Ag3 Bi2 Cu3 (Pmm2) by PET-OMat-S (machine-learned potential) → unit cell volume 152.2 Å³, number of atoms in the cell 8
N1 Re3 (P-6m2) by r²SCAN+SOC → unit cell volume 48.87 Å³, number of atoms in the cell 4, volume per atom 12.22 Å³
Al2 As1 Ga1 Sb2 (P3m1) by PBE → cell volume V (Z = 1) 167.1 Å³
LiGaSe2 (R3m) by PBEsol → unit cell volume (hexagonal axes) 274.8 Å³, number of atoms in the cell 12
Ni5 Se8 Zn1 (F-43m) by r²SCAN → cell volume V (56 atoms) 1038 Å³
Ge1 Si2 Te5 (Cmcm) by r²SCAN+rVV10 → cell volume (32 atoms) 1060 Å³
Ca1 Pt1 Sr1 (F-43m) by PBE → conventional cell volume 374.0 Å³, number of atoms in the cell 12, volume per atom 31.17 Å³
ZnSnP2 (Cm) by r²SCAN → volume of the unit cell (Z = 6) 542.6 Å³
elpasolite K2NaAlF6 by PBE → unit-cell volume 563.0 Å³, number of formula units Z 4
B1 Mn3 (Cmcm) by MACE-MPA-0 (machine-learned potential) → cell volume V 152.3 Å³, number of atoms in the cell 16
Sc3 Zr1 (Pmm2) by SOGGA → volume of the unit cell (Z = 1) 92.52 Å³, volume per atom 23.13 Å³
InGaS2Se (Cm) by HSE06 → unit-cell volume (10 atoms) 256.0 Å³, volume per atom 25.60 Å³
As1 In3 P1 Sb1 (P3m1) by SCAN → volume of the conventional unit cell 175.4 Å³, number of atoms in the cell 6, volume per atom 29.24 Å³
PbLaInCl6 (P-31c) by r²SCAN+rVV10 → conventional cell volume 604.6 Å³, number of formula units Z 2, volume per atom 33.59 Å³
Fe2 Pd1 Zr5 (I4/mcm) by r²SCAN → cell volume V 605.1 Å³, number of formula units Z 4
Cs1 I3 K2 (P-3m1) by r²SCAN → unit-cell volume 294.1 Å³, number of atoms in the cell 6